compound & space group & method & total magnetic moment per atom [Bohr magnetons per atom] \\
\hline
ZnHfRuO$_{6}$ & #60 & r2SCAN+rVV10 & 0.22 \\
Ni$_{4}$Ga$_{3}$Ge$_{4}$ & #148 & r²SCAN & 0.00 \\